DFT results

r2SCAN predicts that Li2ZrTiO4 (I-4m2) has a magnetic moment of 0.00 μB/formula unit.
r2SCAN predicts that PdAu2Se (Cmcm) has a magnetic moment of 0.00 μB/formula unit.
r2SCAN gives Ba2Mg (I4/mcm) a magnetic moment of 0.40 μB/formula unit.
r2SCAN+rVV10 predicts that NaCu3S2 (Fd-3m) has a magnetic moment of 0.00 μB/formula unit.
sX-LDA predicts that CrP2Se6 (R3) has a magnetic moment of 2.00 μB/formula unit.
r2SCAN predicts that AgNiVO4 (P4_122) (remark: the magnetic order is undecided) has a magnetic moment of 2.00 μB/formula unit.
r2SCAN+rVV10 gives LiAuNpTe3 (Cmcm) a magnetic moment of 0.00 μB/formula unit.
PBEsol gives HfTi2Cr2N5 (R3m) (remark: another spin order may be lower) a magnetic moment of 4.05 μB/formula unit.
r2SCAN predicts that CrRuRhSb (F-43m) has a magnetic moment of 4.03 μB/formula unit.
r2SCAN gives TlScO3 (R3c) a magnetic moment of 0.00 μB/formula unit.
PBE gives Cs4KAu5 (P3m1) a magnetic moment of 0.00 μB/formula unit.
PBE gives Ba3Ta2O8 (R-3m) a magnetic moment of 0.00 μB/formula unit.
PBEsol gives FeCoPtNi (Cm) (remark: another spin order may be lower) a magnetic moment of 5.29 μB/formula unit.
HSE06+D3 gives ThSnO4 (P2/c) a magnetic moment of 0.00 μB/formula unit.
r2SCAN+rVV10 predicts that Rb2NaCuCl6 (Fm-3m) has a magnetic moment of 0.00 μB/formula unit.
MGGAC predicts that Zr2Co2FeNi (C2/m) (remark: another spin order may be lower) has a magnetic moment of 3.97 μB/formula unit.
r2SCAN predicts that Hf3ZrB6 (Amm2) has a magnetic moment of 0.00 μB/formula unit.
HSE06 gives Zr7O10(NO)F9 (P3c1) a magnetic moment of 0.00 μB/formula unit.
r2SCAN predicts that Cs2MgTiSi2 (P-4m2) has a magnetic moment of 0.00 μB/formula unit.
r2SCAN gives Li2PaTi2S6 (C2/m) a magnetic moment of 0.00 μB/formula unit.
r2SCAN predicts that CaFe2O4-type CaCo2O4 has a magnetic moment of 0.00 μB/formula unit.
r2SCAN+rVV10 gives CoPt (Pmma) (remark: not the ground state) a magnetic moment of 0.00 μB/formula unit.
r2SCAN gives NaHf4SiSb2 (I4/mcm) a magnetic moment of 0.00 μB/formula unit.
r2SCAN predicts that Sc2Mg2Zn (Cmmm) has a magnetic moment of 0.00 μB/formula unit.